Simulation summary

Compound & Symmetry & Theory & Volume of the conventional unit cell [Å³] & Number of atoms in the cell & Volume per atom [Å³] \\
\hline
Mg6TiO8 & Fm-3m & LDA & 578.0 & 60 & 9.634 \\